First-principles data

r2SCAN run on ZrRhPdAg (Pmmm, orthorhombic) finished: volume of the unit cell = 65.19 Å³, number of formula units Z = 1, volume per atom = 16.30 Å³
r2SCAN run on Al23B50 (P-1) finished: conventional cell volume = 624.2 Å³, number of atoms in the cell = 73
rev-vdW-DF2 run on boron thiophosphate (I222, orthorhombic) finished: cell volume V (Z = 2) = 256.1 Å³, volume per atom = 21.34 Å³
r2SCAN+U run on copper(II) metasilicate (Cmc21, orthorhombic) finished: unit cell volume = 466.4 Å³, number of formula units Z = 8
PET-OMAD-S (machine-learned potential) run on Al2ScPd3 (P4/mmm) finished: volume of the conventional unit cell (6 atoms) = 90.89 Å³
r2SCAN run on La2Si3 (Fmmm, orthorhombic) finished: unit cell volume = 1014 Å³, number of atoms in the cell = 40
PBEsol run on Mo (Im-3m) finished: unit cell volume (2 atoms) = 30.60 Å³
r2SCAN0 run on hexagonal erbium disilicide finished: unit cell volume (Z = 1) = 54.96 Å³